V4GeTe8 (F-43m, cubic) / r²SCAN (remark: doubtful) / volume of the unit cell 1406 Å³ / number of atoms in the cell 52
Ra2MgWO6 (Fm-3m) / r²SCAN / volume of the unit cell (Z = 4) 559.6 Å³
Sn4SrO9 (P321, trigonal) / r²SCAN / volume of the unit cell (42 atoms) 649.3 Å³
LuYP4C4 (P4/m, tetragonal) / PET-MAD-S 1.6 (machine-learned potential) / volume of the unit cell 158.1 Å³ / number of formula units Z 1 / volume per atom 15.81 Å³
CuY2La (P4/mmm, tetragonal) / MACE-MPA-0 (machine-learned potential) / volume of the unit cell (Z = 1) 111.8 Å³
Ru3MoNb2Si3 (Amm2, orthorhombic) / GGA-PBEsol / volume of the unit cell (18 atoms) 256.6 Å³
CrMnAs (P4/nmm) / r²SCAN / volume of the unit cell (6 atoms) 96.60 Å³ / volume per atom 16.10 Å³
CuYTe2 (P63mc, hexagonal) / r2SCAN+rVV10 / volume of the unit cell 222.4 Å³ / number of formula units Z 2
Au6Cu4Cs (P-31m, trigonal) / GGA-PBE / volume of the unit cell (Z = 1) 245.9 Å³
Zr3PbSrO8 (Cm, monoclinic) / MACE-MPA-0 (machine-learned potential) / volume of the unit cell 420.5 Å³ / number of formula units Z 2
Cu6AlSn (Pmm2) / SevenNet-0 (machine-learned potential) / volume of the unit cell (Z = 1) 107.4 Å³ / volume per atom 13.43 Å³
Sn2CaS3 (I4/mmm, tetragonal) / LDA / volume of the unit cell (Z = 2) 272.3 Å³ / volume per atom 22.69 Å³